{"compound": "C17H14O4", "space_group": "P-1", "method": "r2SCAN+rVV10", "number of 2p electrons per carbon atom in filled states": 2.7, "occupied C 2p band center relative to the valence band maximum [eV]": -5.53, "number of 1s electrons per hydrogen atom in filled states": 0.7, "occupied H 1s band center relative to the valence band maximum [eV]": -6.24, "number of 2p electrons per oxygen atom in filled states": 4.3, "occupied O 2p band center relative to the valence band maximum [eV]": -4.86}
{"compound": "Zr3Ni8Ga", "space_group": "R3m", "method": "r²SCAN", "number of 4d electrons per zirconium atom in filled states": 3.2, "occupied Zr 4d band center relative to the Fermi level [eV]": -2.83, "number of 3d electrons per nickel atom in filled states": 8.8, "occupied Ni 3d band center relative to the Fermi level [eV]": -2.25, "number of 4s electrons per gallium atom in filled states": 1.3, "occupied Ga 4s band center relative to the Fermi level [eV]": -7.19}
{"compound": "Cs3Ru2As3", "space_group": "P21/m", "method": "r2SCAN+rVV10", "number of 5p electrons per cesium atom in filled states": 5.9, "occupied Cs 5p band center relative to the Fermi level [eV]": -10.34, "number of 4d electrons per ruthenium atom in filled states": 7.4, "occupied Ru 4d band center relative to the Fermi level [eV]": -2.61, "number of 4s electrons per arsenic atom in filled states": 1.7, "occupied As 4s band center relative to the Fermi level [eV]": -11.16}
{"compound": "EuCo2P2", "space_group": "I4/mmm", "method": "r²SCAN", "number of 5d electrons per europium atom in filled states": 1.9, "number of 4f electrons per europium atom in filled states": 6.8, "occupied Eu 4f band center relative to the Fermi level [eV]": -0.53, "number of 3d electrons per cobalt atom in filled states": 8.0, "occupied Co 3d band center relative to the Fermi level [eV]": -2.32, "number of 3p electrons per phosphorus atom in filled states": 3.6}
{"compound": "Zn3GeF8", "space_group": "Cm", "method": "r²SCAN", "number of 3d electrons per zinc atom in filled states": 10, "occupied Zn 3d band center relative to the valence band maximum [eV]": -3.76, "number of 4s electrons per germanium atom in filled states": 1.7, "occupied Ge 4s band center relative to the valence band maximum [eV]": -3.55, "number of 4p electrons per germanium atom in filled states": 0.9, "occupied Ge 4p band center relative to the valence band maximum [eV]": -3.39}
{"compound": "Hf3Ag2In3", "space_group": "Immm", "method": "r²SCAN", "number of 5p electrons per indium atom in filled states": 2.4, "occupied In 5p band center relative to the Fermi level [eV]": -3.19}
{"compound": "ScPdSn2", "space_group": "P4/mmm", "method": "r²SCAN", "number of 3d electrons per scandium atom in filled states": 2.0, "occupied Sc 3d band center relative to the Fermi level [eV]": -2.09, "number of 4d electrons per palladium atom in filled states": 9.4, "occupied Pd 4d band center relative to the Fermi level [eV]": -3.04, "number of 5s electrons per tin atom in filled states": 1.4, "occupied Sn 5s band center relative to the Fermi level [eV]": -7.64}
{"compound": "LaMg2GeN", "space_group": "Cmcm", "method": "r²SCAN", "number of 5d electrons per lanthanum atom in filled states": 1.7, "occupied La 5d band center relative to the Fermi level [eV]": -3.04, "number of 4f electrons per lanthanum atom in filled states": 0.2, "occupied La 4f band center relative to the Fermi level [eV]": -2.23, "number of 4s electrons per germanium atom in filled states": 1.6, "occupied Ge 4s band center relative to the Fermi level [eV]": -8.87}